1. Sr2CaPd6Pt3 in R-3m: r2SCAN meta-GGA width of hyperbolic range 0.00 eV, mean interband ε2 from 800 to 2500 nm 42